Simulation summary

optPBE-vdW predicts that Zn2SnSiAs4 (space group I-4) has a unit cell volume of 393.8 Å³ and a number of formula units Z of 2.
PBEsol predicts that La2GaSi2 (space group P4/mbm) has a unit cell volume (10 atoms) of 230.8 Å³ and a volume per atom of 23.08 Å³.
LDA gives dicobalt silicide (Co2Si) (space group P63/mmc) a unit cell volume (Z = 2) of 60.55 Å³.
r2SCAN predicts that Y3RuAl3 (space group C2/m) has a unit cell volume (Z = 4) of 637.0 Å³.
r2SCAN predicts that Cs2CuF6 (space group I4/mmm) has a unit cell volume of 356.2 Å³ and a number of formula units Z of 2.
HISS gives Ca2Au2AsP (space group Cm) a unit cell volume of 263.0 Å³ and a number of formula units Z of 2.
PBEsol gives SnGe4Si7 (space group Cm) a unit cell volume (Z = 2) of 525.4 Å³.
r2SCAN predicts that AuCu3-type UIn3 has a unit cell volume (Z = 1) of 99.28 Å³.
optB86b-vdW predicts that MgRuZn (space group Imma) has a unit cell volume (Z = 4) of 189.0 Å³.
revPBE+D3 predicts that chalcopyrite magnesium silicon phosphide has a unit cell volume of 319.5 Å³ and a number of atoms in the cell of 16.
MACE-MPA-0 (machine-learned potential) predicts that Ru2PdNiSi2 (space group P-6m2) has a unit cell volume (Z = 1) of 77.03 Å³ and a volume per atom of 12.84 Å³.
r2SCAN+D3(BJ) gives SrSbAs (space group P3m1) a unit cell volume (3 atoms) of 88.32 Å³.
r2SCAN+rVV10 predicts that rhombohedral tin telluride has a unit cell volume (hexagonal axes, Z = 3) of 191.6 Å³.
r2SCAN gives Ru3O5(OH) (space group Pmn21) a unit cell volume (Z = 2) of 194.4 Å³.
PBEsol gives InGa2As3 (space group P3m1) a unit cell volume of 148.2 Å³, a number of atoms in the cell of 6 and a volume per atom of 24.69 Å³.
PBEsol predicts that LaYBiSe (space group Cm) has a unit cell volume of 230.3 Å³ and a number of atoms in the cell of 8.
r2SCAN gives InGaPAs (space group P2221) a unit cell volume of 193.3 Å³, a number of formula units Z of 2 and a volume per atom of 24.16 Å³.
r2SCAN+U gives Cu2NiF6 (space group P21/c) a unit cell volume (18 atoms) of 202.5 Å³ and a volume per atom of 11.25 Å³.
optB88-vdW predicts that ZrW2 (space group Fd-3m) has a unit cell volume of 446.7 Å³ and a number of formula units Z of 8.
PBE gives sodium yttrium oxide (NaYO2) (space group C2/c) a unit cell volume of 445.8 Å³ and a number of formula units Z of 8.
r2SCAN+SOC predicts that Ba3Ca (space group Cmmm) has a unit cell volume of 471.5 Å³ and a number of atoms in the cell of 8.
r2SCAN gives Sc5Ge2Bi2 (space group Cmce) a unit cell volume of 820.8 Å³, a number of atoms in the cell of 36 and a volume per atom of 22.80 Å³.
HSE06 predicts that Hf3V2O8 (space group P2/c) has a unit cell volume of 306.8 Å³ and a number of atoms in the cell of 26.
r2SCAN gives Sr6NiIn2 (space group P-62m) a unit cell volume (9 atoms) of 335.9 Å³ and a volume per atom of 37.32 Å³.
r2SCAN predicts that CeNi4Ga (space group Cmmm) has a unit cell volume (12 atoms) of 167.5 Å³ and a volume per atom of 13.96 Å³.
PBEsol predicts that SrPd2B2 (space group Fddd) has a unit cell volume of 625.9 Å³, a number of formula units Z of 8 and a volume per atom of 15.65 Å³.
MACE-MPA-0 (machine-learned potential) predicts that tetragonal CsAuI3 perovskite (space group I4/mmm) has a unit cell volume of 913.3 Å³ and a number of atoms in the cell of 20.
BLYP predicts that Cd4As2Br3 (space group Pa-3) has a unit cell volume (Z = 8) of 2350 Å³.
SevenNet-0 (machine-learned potential) predicts that CoIr3 (space group Pm-3m) has a unit cell volume of 54.75 Å³, a number of atoms in the cell of 4 and a volume per atom of 13.69 Å³.
r2SCAN gives La2NiRu2 (space group Immm) a unit cell volume of 210.4 Å³ and a number of formula units Z of 2.
PBE gives AuSbSn2 (space group P-3m1) a unit cell volume of 109.6 Å³ and a number of atoms in the cell of 4.
r2SCAN+rVV10 gives MgHgCd2Te4 (space group C2) a unit cell volume of 515.0 Å³ and a number of atoms in the cell of 16.